Computed values

[r²SCAN] GaCuY (C2/m): elastic tensor component C46 = 12.9 GPa
[r2SCAN+rVV10 and r2SCAN] ZnBa₂P₂ (Cmc2₁): elastic tensor component C11 = 99.3 GPa, elastic tensor component C12 = 26.7 GPa, elastic tensor component C13 = 20.8 GPa, elastic tensor component C22 = 55.1 GPa, elastic tensor component C23 = 32.9 GPa, elastic tensor component C33 = 51.8 GPa
[r²SCAN] Mn4FeCo10Si5 (R-3m): elastic tensor component C11 = 431 GPa, elastic tensor component C12 = 152 GPa, elastic tensor component C13 = 126 GPa, elastic tensor component C33 = 458 GPa, elastic tensor component C44 = 113 GPa, elastic tensor component C14 = -36.2 GPa
[r²SCAN] NaGe₃P₃ (Pmc2₁): elastic tensor component C11 = 133 GPa, elastic tensor component C12 = 9.4 GPa, elastic tensor component C13 = 18.3 GPa, elastic tensor component C22 = 44.0 GPa, elastic tensor component C23 = 18.8 GPa, elastic tensor component C33 = 51.8 GPa